Calculated properties

| Compound | Space group | Functional | Spacing between the uppermost valence band and the next one of like spin [eV] |
|---|---|---|---|
| KCuPuTe3 | Cmcm | r²SCAN+rVV10 | 0.00 |
| α-manganese telluride | P63/mmc | r²SCAN+rVV10 | 0.00 |
| potassium hexaiodorhenate (K2ReI6) | P21/c | r²SCAN+rVV10 | 0.06 |
| Cu3 F12 Li1 Rb2 | R-3m | r2SCAN | 0.01 |